First-principles data

Crystal & Space group & Case & Theory & O adsorption energy (HSE06+D4) [eV] \\
\hline
W2NiB2 & Immm & (112) surface & the study of adsorption in HSE06+D4 (starting from r²SCAN's structures) & -1.41 \\